Simulation summary

* SiLaZrON glass (21.2 at.% Si, 10 at.% La, 7.3 at.% Zr, 39.9 at.% O and 21.5 at.% N): r2SCAN+rVV10 (remark: a learned potential made the glass) 300 K min. thermal conductivity (Cahill-Pohl) 1.0 W/(m K), Cahill-Pohl minimum thermal conductivity at high temperature 1.1 W/(m K), longitudinal speed of sound 5.77 km s⁻¹, transverse elastic wave velocity 3.02 km s⁻¹
* amorphous Si oxynitride with 76% N: r2SCAN+rVV10 (remark: a learned potential made the glass) 300 K min. thermal conductivity (Cahill-Pohl) 1.5 W/(m K), Cahill-Pohl minimum thermal conductivity at high temperature 2.3 W/(m K), longitudinal speed of sound 9.48 km s⁻¹, transverse elastic wave velocity 5.47 km s⁻¹
* amorphous Si38Ba28Pb22Te12 oxide: r2SCAN+rVV10 (remark: a learned potential made the glass) 300 K min. thermal conductivity (Cahill-Pohl) 0.54 W/(m K), Cahill-Pohl minimum thermal conductivity at high temperature 0.56 W/(m K), longitudinal speed of sound 3.28 km s⁻¹, transverse elastic wave velocity 1.73 km s⁻¹
* SbTe9 glass: r2SCAN+rVV10 (remark: a learned potential made the glass; its conductivities tend to be high) 300 K min. thermal conductivity (Cahill-Pohl) 0.22 W/(m K), Cahill-Pohl minimum thermal conductivity at high temperature 0.23 W/(m K), longitudinal speed of sound 2.15 km s⁻¹, transverse elastic wave velocity 1.16 km s⁻¹
* Si-Se-Ge-Te glass (26 at.% Se, 16 at.% Ge and 14 at.% Te, balance Si): r2SCAN+rVV10 (remark: a learned potential made the glass; its conductivities tend to be high) 300 K min. thermal conductivity (Cahill-Pohl) 0.48 W/(m K), Cahill-Pohl minimum thermal conductivity at high temperature 0.49 W/(m K), longitudinal speed of sound 3.69 km s⁻¹, transverse elastic wave velocity 2.11 km s⁻¹
* Ti-doped ZrO2 glass (23 cation % Ti): r2SCAN+rVV10 (remark: a learned potential made the glass) 300 K min. thermal conductivity (Cahill-Pohl) 1.1 W/(m K), Cahill-Pohl minimum thermal conductivity at high temperature 1.4 W/(m K), longitudinal speed of sound 6.31 km s⁻¹, transverse elastic wave velocity 3.21 km s⁻¹
* HfSiON glass (32.5 at.% Hf, 3.2 at.% Si, 50.2 at.% O and 14.1 at.% N): r2SCAN+rVV10 (remark: a learned potential made the glass) 300 K min. thermal conductivity (Cahill-Pohl) 0.90 W/(m K), Cahill-Pohl minimum thermal conductivity at high temperature 1.0 W/(m K), longitudinal speed of sound 4.72 km s⁻¹, transverse elastic wave velocity 2.48 km s⁻¹
* amorphous Ge36P11Se53: r2SCAN+rVV10 (remark: a learned potential made the glass; its conductivities tend to be high) 300 K min. thermal conductivity (Cahill-Pohl) 0.32 W/(m K), Cahill-Pohl minimum thermal conductivity at high temperature 0.33 W/(m K), longitudinal speed of sound 2.59 km s⁻¹, transverse elastic wave velocity 1.41 km s⁻¹